Computed values

[DFT-r2SCAN] Ca2Pt4GeSi3 (P-4m2): mean Bader basin volume V_Bader of Ca = 12.9 Å3, mean Bader basin volume V_Bader of Pt = 24.4 Å3, mean Bader basin volume V_Bader of Ge = 15.1 Å3, mean Bader basin volume V_Bader of Si = 12.8 Å3
[DFT-r2SCAN] Al₂CrCu (P4/mmm): mean Bader basin volume V_Bader of Cr = 15.1 Å3, mean Bader basin volume V_Bader of Cu = 17.3 Å3, mean Bader basin volume V_Bader of Al = 11.0 Å3
[DFT-r2SCAN] As₄SbSn₃ (Cmmm): mean Bader basin volume V_Bader of Sn = 22.1 Å3, mean Bader basin volume V_Bader of Sb = 24.2 Å3, mean Bader basin volume V_Bader of As = 25.4 Å3
[DFT-r2SCAN] AcBa₂F₈Rb (I4̄m2): mean Bader basin volume V_Bader of Rb = 24.2 Å3, mean Bader basin volume V_Bader of Ba = 24.4 Å3, mean Bader basin volume V_Bader of Ac = 21.7 Å3, mean Bader basin volume V_Bader of F = 16.5 Å3
[r²SCAN+rVV10] Ga₂I₆KLa (R3): mean Bader basin volume V_Bader of K = 23.1 Å3, mean Bader basin volume V_Bader of La = 23.4 Å3, mean Bader basin volume V_Bader of Ga = 24.4 Å3, mean Bader basin volume V_Bader of I = 54.1 Å3
[DFT-r2SCAN] Sc6HfS8 (Fm-3m): mean Bader basin volume V_Bader of Sc = 10.5 Å3, mean Bader basin volume V_Bader of Hf = 13.1 Å3, mean Bader basin volume V_Bader of S = 25.3 Å3
[DFT-r2SCAN] N₂O₅Zr₄ (P1): mean Bader basin volume V_Bader of Zr = 10.3 Å3, mean Bader basin volume V_Bader of O = 12.1 Å3, mean Bader basin volume V_Bader of N = 14.9 Å3
[DFT-r2SCAN] Cs7Au4At (Cm): mean Bader basin volume V_Bader of Cs = 47.3 Å3, mean Bader basin volume V_Bader of Au = 57.2 Å3, mean Bader basin volume V_Bader of At = 70.9 Å3
[r²SCAN+rVV10] Hg(ClO₄)₂·6H₂O (P3̄m1): mean Bader basin volume V_Bader of Hg = 18.7 Å3, mean Bader basin volume V_Bader of H = 2.1 Å3, mean Bader basin volume V_Bader of Cl = 5.4 Å3, mean Bader basin volume V_Bader of O = 16.0 Å3
[r²SCAN+rVV10] Ag₂Br₆MgRb₂ (C2/m): mean Bader basin volume V_Bader of Rb = 29.6 Å3, mean Bader basin volume V_Bader of Ag = 23.1 Å3, mean Bader basin volume V_Bader of Mg = 6.0 Å3, mean Bader basin volume V_Bader of Br = 38.4 Å3
[DFT-r2SCAN] AgCu₂NaSe₂ (P3̄m1): mean Bader basin volume V_Bader of Na = 9.5 Å3, mean Bader basin volume V_Bader of Ag = 17.9 Å3, mean Bader basin volume V_Bader of Cu = 14.4 Å3, mean Bader basin volume V_Bader of Se = 28.3 Å3
[DFT-r2SCAN] CoRuIr2 (I4/mmm): mean Bader basin volume V_Bader of Co = 9.6 Å3, mean Bader basin volume V_Bader of Ru = 13.1 Å3, mean Bader basin volume V_Bader of Ir = 15.3 Å3
[DFT-r2SCAN] CuLa₅S₈ (I4̄): mean Bader basin volume V_Bader of La = 20.3 Å3, mean Bader basin volume V_Bader of Cu = 15.5 Å3, mean Bader basin volume V_Bader of S = 26.4 Å3
[DFT-r2SCAN] OSb₂Se₂ (Cmc2₁): mean Bader basin volume V_Bader of Sb = 21.4 Å3, mean Bader basin volume V_Bader of O = 13.5 Å3, mean Bader basin volume V_Bader of Se = 31.6 Å3
[DFT-r2SCAN] Mg3InSn (P21/m): mean Bader basin volume V_Bader of Mg = 9.3 Å3, mean Bader basin volume V_Bader of In = 45.4 Å3, mean Bader basin volume V_Bader of Sn = 43.7 Å3
[r²SCAN+rVV10] C30H40S2 (P-1): mean Bader basin volume V_Bader of C = 9.3 Å3, mean Bader basin volume V_Bader of H = 6.8 Å3, mean Bader basin volume V_Bader of S = 23.7 Å3